DFT results

4H-SiC (space group P63mc), Fe on C's site, site 2a at 0 0 0.19; HSE06 hybrid DFT (remark: further charges may be stable); triple donor level (3+/2+) above Ev: 0.31 eV; triple donor level (3+/2+) below Ec: 2.83 eV; donor level (+/0) above Ev: 1.91 eV; donor level (+/0) below Ec: 1.23 eV; transition level (0/2-) above Ev: 2.98 eV; transition level (0/2-) below Ec: 0.16 eV
cubic Y3Ga5O12 (space group Ia-3d), Ga self-interstitial (Ga_i); HSE06 hybrid DFT (remark: further charges may be stable); transition level (3+/+) above Ev: 3.99 eV; transition level (3+/+) below Ec: 1.36 eV; donor level (+/0) above Ev: 5.32 eV; donor level (+/0) below Ec: 0.03 eV